Computed values

r²SCAN+rVV10 predicts that La4P2Se (R-3m) has a density of 5.44 g/cm³.
r2SCAN gives D022 NbPd3 (I4/mmm) (at 600 K) a frequency below which heat is carried (50%) of 104 cm-1 and a frequency below which heat is carried (90%) of 162 cm-1.
r2SCAN predicts that Ba3Pd3Cu (C2/m) has a nearest neighbours (Pd–Cu) of 2.54 Å, a nearest neighbours (Pd–Pd) of 2.86 Å and a nearest neighbours (Ba–Pd) of 3.04 Å.
r2SCAN predicts that BaY2PtO5 (P4/mbm) has an elastic constant (C11) of 220 GPa, an elastic constant (C12) of 122 GPa, an elastic constant (C13) of 91.4 GPa, an elastic constant (C33) of 301 GPa, an elastic constant (C44) of 59.5 GPa and an elastic constant (C66) of 80.6 GPa.
r²SCAN+rVV10 gives C14H8Br2F2O2 (P21/c) an electron effective mass of 3.50 electron masses.
r2SCAN predicts that CePdSb2 (P4/nmm) has a states at the Fermi level of 0.76 per eV per atom.
r²SCAN+SOC predicts that ordered Ta2Mo0.5W2.5 (P4/mmm) has a volume of 16.6 Å³ per atom.
r²SCAN+rVV10 gives C10H16CaCuO10 (P-1) a quadrupole coupling size (Cu) of 23.5 MHz and a highest NQR line (Cu) of 11.9 MHz.
r2SCAN predicts that YTiCu2Pd4 (Pmm2) has a calculated band gap of 0.00 eV.
r2SCAN predicts that Ti3Co2Au (P4/mmm) has a resistivity times mean free path along worst axis of 17.0 ×10⁻¹⁶ Ω m² and a spin polarisation of current of 36 %.
r²SCAN with HSE06 band edges predicts that P vacancy in Ga4As3P (P-43m) (in the growth that favours it most) (remark: further charges may be stable) has a formation energy with Fermi level at valence band top (charge -3) of 6.58 eV.
PBEsol gives Zr3Al3Si2C4 (P-3m1) a calculated band gap of 0.00 eV.
r2SCAN gives K2Na2P4O12·2H2O (P-1) an elastic constant (C44) of 16.4 GPa, an elastic constant (C55) of 16.8 GPa, an elastic constant (C66) of 13.9 GPa, an elastic constant (C14) of 0.1 GPa, an elastic constant (C15) of 1.0 GPa and an elastic constant (C16) of 1.7 GPa.
PBE0 predicts that C on O's site next to interstitial Ga in beta-Ga2O3 (C2/m) has a transition level above valence band (+3/+1) of 2.34 eV.
r2SCAN predicts that CrPt6Zn (P4/mmm) has a log moment slope with log volume of 1.04 and a hydrostatic bulk modulus of 235 GPa.
r²SCAN+rVV10 gives RbGdTeS (R3m) a magnetic moment of 0.00 μB per atom.